## K2NaCa2TiSi7O19(OH) in P-1
DFT (r2SCAN) results
elastic tensor component C24: -11.3 GPa
elastic tensor component C25: 1.4 GPa
elastic tensor component C26: -2.4 GPa
elastic tensor component C34: -13.3 GPa
elastic tensor component C35: 7.4 GPa
elastic tensor component C36: 1.3 GPa

## calcium silver nitride Ca6Ag2N in P2_1/c
DFT (r2SCAN) results
elastic tensor component C46: -1.0 GPa

## Ca2Ir2Ga intermetallic in C2/c
DFT (r2SCAN) results
elastic tensor component C46: 2.2 GPa

## CdBr2 in P63mc
r2SCAN+rVV10 results
elastic tensor component C11: 52.5 GPa
elastic tensor component C12: 20.6 GPa
elastic tensor component C13: 10.4 GPa
elastic tensor component C33: 23.8 GPa
elastic tensor component C44: 6.2 GPa

## Ba5Ir2O9 in P321
DFT (r2SCAN) results
elastic tensor component C11: 128 GPa
elastic tensor component C12: 56.4 GPa
elastic tensor component C13: 50.3 GPa
elastic tensor component C33: 212 GPa
elastic tensor component C44: 27.5 GPa
elastic tensor component C14: 0.8 GPa

## V4Zn intermetallic in I4/mmm
DFT (r2SCAN) results
elastic tensor component C11: 203 GPa
elastic tensor component C12: 126 GPa
elastic tensor component C13: 101 GPa
elastic tensor component C33: 170 GPa
elastic tensor component C44: 45.6 GPa
elastic tensor component C66: 81.4 GPa

## magnesium zirconium selenide MgZrSe3 in P2_1/m
r2SCAN+rVV10 results
elastic tensor component C11: 73.1 GPa
elastic tensor component C12: 23.9 GPa
elastic tensor component C13: 36.7 GPa
elastic tensor component C22: 108 GPa
elastic tensor component C23: 26.0 GPa
elastic tensor component C33: 100 GPa

## magnesium vanadium oxide MgV4O10 in Amm2
r2SCAN+U and HSE06 results
elastic tensor component C11: 166 GPa
elastic tensor component C12: 104 GPa
elastic tensor component C13: 31.0 GPa
elastic tensor component C22: 194 GPa
elastic tensor component C23: 41.2 GPa
elastic tensor component C33: 88.5 GPa

## silver nickel palladium oxide Ag2NiPdO4 in P2/m
r2SCAN+U results
elastic tensor component C46: -1.0 GPa

## RuIrS4 in P21/c
DFT (r2SCAN) results
elastic tensor component C11: 386 GPa
elastic tensor component C12: 78.7 GPa
elastic tensor component C13: 79.5 GPa
elastic tensor component C22: 381 GPa
elastic tensor component C23: 75.7 GPa
elastic tensor component C33: 377 GPa

## Ti6N5 in C2/m
DFT (r2SCAN) results
elastic tensor component C44: 162 GPa
elastic tensor component C55: 177 GPa
elastic tensor component C66: 156 GPa
elastic tensor component C15: -13.4 GPa
elastic tensor component C25: 12.7 GPa
elastic tensor component C35: 1.9 GPa

## YPt2 in Fd-3m
DFT (r2SCAN) results
elastic tensor component C11: 260 GPa
elastic tensor component C12: 138 GPa
elastic tensor component C44: 96.9 GPa